DFT results

Q: What does r2SCAN+rVV10 give for SiAsTe3 (10-14) [R-3, No. 148] (outermost layer Te, subsurface AsTe and Si)?
A: The average surface stress (fxx + fyy)/2 (positive in tension) is 0.3 N/m.

Task: estimate the DFT (r2SCAN) result for Sn2CoMnLa [P4/nmm, No. 129].
Answer: formation energy from the elements -0.41 eV/atom

Q: What does QSGW give for Zr2Ca3O7 [Cmcm, No. 63]?
A: The Eg^dir (QSGW) is 7.10 eV.

Task: estimate the hybrid DFT (HSE06) result for CdSb2 [Pna21, No. 33].
Answer: electronic dielectric constant 11.0, refractive index n 3.32, birefringence Δn 0.147, sub-bandgap reflectance 0.288 and clamped-ion polarisability 19.5 Å³ per formula unit

Task: estimate the AM05 result for InTi7N2 [Fm-3m, No. 225].
Answer: mean atomic volume 14.2 Å^3/atom

Task: estimate the DFT (r2SCAN) result for InCuSr2O3S (101) [P4/nmm, No. 129] (outermost layer O, subsurface In).
Answer: bulk CBM minus lowest unoccupied surface-state energy 0.83 eV and average surface stress (fxx + fyy)/2 (positive in tension) 1.1 N/m

Q: What does DFT (r2SCAN) give for LiBS2O8 [Pc, No. 7]?
A: The bulk modulus is 34 GPa.

Task: estimate the DFT (r2SCAN) result for PtRh2 [Pnma, No. 62].
Answer: NN Rh–Rh separation 2.69 Å and minimum rhodium–platinum bond distance d_min 2.70 Å

Task: estimate the MACE-MPA-0 (machine-learned potential) result for MnNiAl2 [P4/mmm].
Answer: formation energy from the elements -0.48 eV/atom

Q: What does RPA+ on HSE06's orbitals give for vanadium hopping between interstitial positions in boron nitride (zinc-blende, +2 charge state, unpaired electrons: 3) (remark: If the spin changes on the way, to 1 unpaired electrons, the barrier in r2SCAN could be as low as 1.42 eV; If the spin changes on the way, to 1 unpaired electrons, the barrier in HSE06 could be as low as 1.44 eV; this method missed its lab check)?
A: The barrier to long-range migration in 3D is 2.17 eV.

Task: estimate the DFT-PBEsol result for a slab cut parallel to the (100) plane of Ga2AuPdCa (ca. 8 Å thick, in the ordered crystal's own setting).
Answer: vacuum work function 3.92 eV

Task: estimate the r2SCAN+rVV10 with HSE06 band edges result for Ir (111)/ZrO2 (001) (tetragonal zirconia type).
Answer: n-type SBH 1.95 eV

Q: What does DFT (r2SCAN) give for Ga2AgBa [R-3m, No. 166]?
A: The Drude plasma energy ħΩ_p is 4.42 eV, the Fermi velocity vF (rms) is 5.47 ×10⁵ m/s, the figure of merit ρ0λ is 16.3 ×10⁻¹⁶ Ω m², the lowest free-carrier plasma energy is 2.59 eV, the maximum plasma energy ħω_p is 5.09 eV and the figure of merit ρλ along the optimal transport axis is 13.1 ×10⁻¹⁶ Ω m².

Q: What does r2SCAN+rVV10 give for a random substitutional alloy of InP1−xAsx (x = 0.889) [F-43m, No. 216]?
A: The mean first-shell distance R for In–P pairs is 2.57 Å and the mean first-shell distance R for In–As pairs is 2.63 Å.

Q: What does r2SCAN with HSE06 band edges give for a vacant oxygen site in Bi2O6S [C2/c, No. 15] (8f site, fractional coordinates 0.25, 0.47, 0.62) (remark: further charges may be stable)?
A: The (0/+2) transition level above the valence band is 2.47 eV and the (0/+2) transition level below the conduction band is 1.57 eV.

Q: What does hybrid DFT (HSE06) give for AlCa2Sr [P4/mmm, No. 123]?
A: The lowest zone-center optical phonon frequency (negative if imaginary) is 64.41 cm-1.